[optB88-vdW+U] S2 Te1 Zn3 [P3m1]: average volume per atom = 22.6 Å^3/atom
[r²SCAN] HfCrAs2 [P-3m1]: Vzz(Hf) = -17.2 ×10²¹ V/m², asymmetry parameter of the electric field gradient at Hf = 0.00, abs(CQ) for Hf = 1404 MHz, highest-frequency Hf NQR line = 301 MHz, Vzz(Cr) = -1.54 ×10²¹ V/m², asymmetry parameter of the electric field gradient at Cr = 0.00
[r²SCAN + spin-orbit coupling] RbSc(SO4)2 [P-3m1], holes: max. power factor/τ (T = 300 K) = 23 ×10¹⁰ W/(m K² s), max. power factor/τ (T = 600 K) = 25 ×10¹⁰ W/(m K² s), max. power factor/τ (T = 900 K) = 24 ×10¹⁰ W/(m K² s)
[r²SCAN] Mo2 N4 Ta1 [P-3m1], (0001) surface: work function Φ = 6.99 eV
[r²SCAN] Hf2ZrZn [P2/m]: average imaginary part of the interband relative permittivity (800–2500 nm) = 43
[r²SCAN+rVV10] Ba2Rh2Ga [R-3m]: Ba 5d partial density of states at the Fermi level per eV per Ba atom = 0.32, Rh 4d partial density of states at the Fermi level per eV per Rh atom = 0.21, Ga 4s partial density of states at the Fermi level per eV per Ga atom = 0.043, Ga 4p partial density of states at the Fermi level per eV per Ga atom = 0.27
[r²SCAN + spin-orbit coupling] (C3H6O)(Br2) [C2/c]: spin-orbit splitting energy Δ0 of the valence band = 0.18 eV, spin-splitting energy ΔE (VB) = 0.00 meV, valence-band linear Rashba/Dresselhaus spin-splitting coefficient = 0.00 eV Å, conduction-electron spin splitting = 0.00 meV, spin-splitting coefficient αCB = 0.00 eV Å
[r²SCAN] Mn1 S4 V2 [P-1], lattice fixed to that of MnCr2S4: density of states within about 0.4 eV of the Fermi energy = 0.544 states/eV per atom, maximum local spin moment = 4.222 Bohr magnetons